Simulation summary

compound & space group & functional & result \\
\hline
Y₆Zn₅Al & #65 & r2SCAN & elastic constant (C44) 54.4 GPa; elastic constant (C55) 55.5 GPa; elastic constant (C66) 24.7 GPa \\
Nb₆MoRu & #139 & r2SCAN & elastic constant (C11) 309 GPa; elastic constant (C12) 184 GPa; elastic constant (C13) 136 GPa; elastic constant (C33) 324 GPa; elastic constant (C44) 71.4 GPa; elastic constant (C66) 105 GPa \\
Sn₃SbSe₆ & #11 & r2SCAN+rVV10 & elastic constant (C11) 32.9 GPa; elastic constant (C12) 28.8 GPa; elastic constant (C13) 26.3 GPa; elastic constant (C22) 85.3 GPa; elastic constant (C23) 20.5 GPa; elastic constant (C33) 34.2 GPa \\
AgMnF6 & P-1 & r2SCAN+U & elastic constant (C45) 3.9 GPa; elastic constant (C46) 10.2 GPa; elastic constant (C56) 13.1 GPa \\
Sr₆Co(CN₂)₂N₃ & #18 & r2SCAN & elastic constant (C11) 117 GPa; elastic constant (C12) 48.0 GPa; elastic constant (C13) 38.0 GPa; elastic constant (C22) 98.0 GPa; elastic constant (C23) 37.2 GPa; elastic constant (C33) 106 GPa \\
Y₃Ga₃AlGe₂ & #189 & r2SCAN & elastic constant (C11) 96.5 GPa; elastic constant (C12) 73.5 GPa; elastic constant (C13) 52.1 GPa; elastic constant (C33) 143 GPa; elastic constant (C44) 35.1 GPa \\
C₁₂H₂₂ClNO₄ & #4 & r2SCAN+rVV10 & elastic constant (C11) 26.2 GPa; elastic constant (C12) 13.3 GPa; elastic constant (C13) 10.8 GPa; elastic constant (C22) 20.2 GPa; elastic constant (C23) 11.0 GPa; elastic constant (C33) 19.7 GPa \\
double perovskite Nd₂MgTiO₆ & - & r2SCAN & elastic constant (C11) 303 GPa; elastic constant (C12) 119 GPa; elastic constant (C13) 117 GPa; elastic constant (C22) 239 GPa; elastic constant (C23) 106 GPa; elastic constant (C33) 285 GPa \\
Ti₂Ru₃Al & #123 & r2SCAN & elastic constant (C11) 428 GPa; elastic constant (C12) 124 GPa; elastic constant (C13) 130 GPa; elastic constant (C33) 424 GPa; elastic constant (C44) 86.0 GPa; elastic constant (C66) 107 GPa \\
olivine-type Mg₂SiSe₄ & - & r2SCAN & elastic constant (C11) 77.8 GPa; elastic constant (C12) 32.9 GPa; elastic constant (C13) 26.6 GPa; elastic constant (C22) 76.1 GPa; elastic constant (C23) 26.4 GPa; elastic constant (C33) 122 GPa \\
Sr6NiRu2O12 & C2/m & r2SCAN+U & elastic constant (C44) 65.9 GPa; elastic constant (C55) 65.9 GPa; elastic constant (C66) 80.1 GPa; elastic constant (C15) -0.1 GPa; elastic constant (C25) -0.4 GPa; elastic constant (C35) 0.3 GPa \\
KNiGa2(PO4)3·2H2O & C2/c & r2SCAN+U & elastic constant (C11) 126 GPa; elastic constant (C12) 43.9 GPa; elastic constant (C13) 52.8 GPa; elastic constant (C22) 111 GPa; elastic constant (C23) 70.5 GPa; elastic constant (C33) 132 GPa \\